DFT results

formula; symmetry; method; result
Ni2PtSi; Fmmm; DFT (r2SCAN); "nickel 3d density of states at the Fermi energy per eV per nickel atom 0.42; platinum 5d density of states at the Fermi energy per eV per platinum atom 0.20; silicon 3p density of states at the Fermi energy per eV per silicon atom 0.064"
La2Pd3Ge4Si; P-4m2; DFT (r2SCAN); "lanthanum 5d density of states at the Fermi energy per eV per lanthanum atom 0.46; lanthanum 4f density of states at the Fermi energy per eV per lanthanum atom 0.092; palladium 4d density of states at the Fermi energy per eV per palladium atom 0.22; germanium 4s density of states at the Fermi energy per eV per germanium atom 0.053; germanium 4p density of states at the Fermi energy per eV per germanium atom 0.34; silicon 3p density of states at the Fermi energy per eV per silicon atom 0.16"
BiMnSnO6; Pc; r²SCAN+U; "bismuth 6s density of states at the Fermi energy per eV per bismuth atom 0.001; bismuth 6p density of states at the Fermi energy per eV per bismuth atom 0.001; manganese 3d density of states at the Fermi energy per eV per manganese atom 0.040; tin 5s density of states at the Fermi energy per eV per tin atom 0.00; tin 5p density of states at the Fermi energy per eV per tin atom 0.001; oxygen 2p density of states at the Fermi energy per eV per oxygen atom 0.009"
MnCoGe; Ima2; DFT (r2SCAN); "manganese 3d density of states at the Fermi energy per eV per manganese atom 0.25; cobalt 3d density of states at the Fermi energy per eV per cobalt atom 0.37; germanium 4s density of states at the Fermi energy per eV per germanium atom 0.029; germanium 4p density of states at the Fermi energy per eV per germanium atom 0.16"
Fe6NiPt; Cmmm; DFT (r2SCAN); "iron 3d density of states at the Fermi energy per eV per iron atom 0.39; nickel 3d density of states at the Fermi energy per eV per nickel atom 0.87; platinum 5d density of states at the Fermi energy per eV per platinum atom 0.22"
SrCu5P3; Cmcm; DFT (r2SCAN); "strontium 4d density of states at the Fermi energy per eV per strontium atom 0.16; copper 3d density of states at the Fermi energy per eV per copper atom 0.19; phosphorus 3p density of states at the Fermi energy per eV per phosphorus atom 0.52"
LaAu2Ge3; I4/mmm; DFT (r2SCAN); "lanthanum 5d density of states at the Fermi energy per eV per lanthanum atom 0.45; lanthanum 4f density of states at the Fermi energy per eV per lanthanum atom 0.084; gold 5d density of states at the Fermi energy per eV per gold atom 0.10; germanium 4s density of states at the Fermi energy per eV per germanium atom 0.051; germanium 4p density of states at the Fermi energy per eV per germanium atom 0.29"
ScHfNb2C4; R3m; DFT (r2SCAN); "scandium 3d density of states at the Fermi energy per eV per scandium atom 0.15; hafnium 5d density of states at the Fermi energy per eV per hafnium atom 0.10; niobium 4d density of states at the Fermi energy per eV per niobium atom 0.47; carbon 2p density of states at the Fermi energy per eV per carbon atom 0.21"